Simulation summary

| crystal | space group | method | mean Bader basin volume (Ba) [Å³] | mean Bader basin volume (Ag) [Å³] | mean Bader basin volume (Au) [Å³] | mean Bader basin volume (Bi) [Å³] |
|---|---|---|---|---|---|---|
| Ba2AgAu6Bi | C2/m | r²SCAN | 28.0 | 21.8 | 26.3 | 31.2 |